DFT results

* MoSc₂Ba₃O₉ (#164): DFT-r2SCAN average QTAIM charge of Ba 1.59 e, average QTAIM charge of Sc 2.07 e, average QTAIM charge of Mo 2.85 e, average QTAIM charge of O -1.31 e
* GaFe₃O₄F₄ (#1): r2SCAN+U volumetric mass density 4.83 g/cm³, formation energy with respect to competing phases 27 meV atom⁻¹
* HgZnSSe (#9): DFT-HSE06 calculated band gap 1.31 eV
* LaCuSnSe2S (Cmcm): DFT-HSE06 calculated band gap 1.80 eV